Calculated properties

PbCsCl2F (#38) | r2SCAN, of the electrons alone, at long wavelengths | birefringence 0.251 | n 1.834
ordered Zr0.5Hf0.5O2 (#119), +3% biaxial strain in the (001) plane | DFT (PBEsol) | static k value 17.7; vs experiment: Zr0.5Hf0.5O2 (alloy, mixed orthorhombic/tetragonal): static permittivity 61 (298 K, 10 nm ALD film, oxygen-deficient (0.1 s ozone dose), 1 kHz, zero bias, small-signal capacitance)
Nb2WCN2 (P-6m2) | DFT (PBEsol) | average volume per atom 10.6 Å³/atom
ordered Sn0.75Ge0.25Se (#160) | WC | calculated band gap 0.00 eV
Föppl-structure lithium peroxide, at 4.5 GPa | DFT (PBEsol) | dilatation ΔV/V -5.087 %
Cu3LiO4 (#223) | DFT (r2SCAN) | mass per unit volume 5.71 g/cc | E_hull (compound itself excluded from the hull) 43 meV per atom | E_coh 4.06 eV/atom | DOS(EF) 0.29 per eV per atom
HgMg2STe2 (P3m1) | DFT (PBEsol) | hole effective mass (harmonic mean over directions) 0.148 mₑ
Cu3Ni (#123) | DFT (PBEsol) | ρab (phonon-limited, 300 K) 3.071 micro-ohm cm | ρc (phonon-limited, 300 K) 2.954 micro-ohm cm | λep 0.137 | electron MFP at room temperature 26.16 nm; vs experiment: Cu0.75Ni0.25 (alloy, Fm-3m): resistivity 30.6 μΩ cm (polycrystal, 293 K, annealed, nominal composition)
Sn2Zn2SbP3 (#160) | hybrid DFT (HSE06) | calculated band gap 0.00 eV
RuCuLa2O6 (#11) | DFT (r2SCAN) | mass per unit volume 7.17 g/cc | E_hull (compound itself excluded from the hull) 12 meV per atom | E_coh 5.91 eV/atom
LaThIr2H4 (Amm2), element: H | PET-MAD, harmonic (on a structure that the potential relaxed and DFT didn't) | lowest Γ-point optical phonon frequency from a machine-learned potential (negative if imaginary) 83 cm-1 | maximum phonon frequency at Γ from a machine-learned interatomic potential (no NAC) 1705 cm-1 | lowest phonon frequency at cell-doubling wavevectors from a machine-learning potential (negative if imaginary) 44 cm-1 | imaginary soft-mode frequency from an ML potential (most negative value, 0 if none) 0 cm-1 | MLIP maximum phonon frequency 1748 cm-1 | MLIP-predicted mean phonon wavenumber 622 cm-1
ThCr2Si2-type TlCo2Se2 (I4/mmm) | r2SCAN+rVV10 | site magnetic moment (max.) 2.16 μB | μ_0M_s 0.00 T | absolute spin polarisation at the Fermi level 0.0 % | ferromagnetic stabilization energy relative to the lowest competing magnetic order -10 meV per magnetic atom; vs experiment: ordered moment 0.46 μB (for Co, incommensurate helical structure, moments in ab-plane, neutron diffraction)